First-principles data

We ran r2SCAN on Zr$_3$Mn$_7$Fe$_2$ (space group R-3m, No. 166) and found that its logarithmic volume derivative of the magnetic moment is 1.46 and its bulk modulus of elasticity is 89.5 GPa. When Rb$_2$PbThSe$_4$ (space group P2/m, No. 10) is calculated with r²SCAN+rVV10, the root-mean-square displacement of Rb along one axis at 0 K is 0.053 Å, the root-mean-square displacement of Pb along one axis at 0 K is 0.040 Å, the root-mean-square displacement of Th along one axis at 0 K is 0.032 Å and the root-mean-square displacement of Se along one axis at 0 K is 0.045 Å.